First-principles data

Cs5Pt4In (I-4, No. 82) by r²SCAN -> magnetic moment 0.00 μB/formula unit
gamma-copper iodide by r2SCAN+D4 -> magnetic moment per formula unit 0.00 μB
MnFe4Al3 (I4/mmm, No. 139) by r²SCAN (remark: the magnetic order is undecided) -> net moment 11.64 μB/formula unit
Cu8SnS6 (Pmn21, No. 31) by HSE -> net magnetic moment 0.00 μB/formula unit
K2SrV4O12 (P4/nbm, No. 125) by r²SCAN -> magnetic moment 0.00 μB per formula unit
Fe6Ga2B (P-62m) by r²SCAN -> magnetic moment 15.07 μB per formula unit
BaScIrO6 (P312, No. 149) by r2SCAN+rVV10 (remark: other calculations of this phase find no net moment) -> net moment 2.00 μB/formula unit
Ta3Sb2 (R-3m) by r²SCAN -> total magnetic moment per formula unit 0.00 μB
Ca2Pt2Si (Fdd2, No. 43) by r²SCAN -> net magnetic moment 0.00 μB/formula unit
Cr2SiO4 (chromium(II) orthosilicate) (Fddd, No. 70) by r2SCAN+U -> total magnetic moment 0.00 μB per formula unit
KSiPTe (Cc, No. 9) by r2SCAN+rVV10 -> net moment per formula unit 0.00 μB
AgGaGe2O6 (C2/c, No. 15) by r²SCAN -> magnetic moment 0.00 μB/formula unit
Cs2SeI6 (Fm-3m, No. 225) by r2SCAN+rVV10 -> magnetic moment 0.00 μB/formula unit
KFe(SeO4)2 (C2/m, No. 12) by r2SCAN+U -> magnetic moment 0.00 μB per formula unit
ZrCrN2 (P-3m1) by GGA-PBE (remark: not the ground state) -> total spin moment 2.38 μB/formula unit
Mg2PtO4 (Imma) by r²SCAN -> net magnetic moment 0.00 μB/formula unit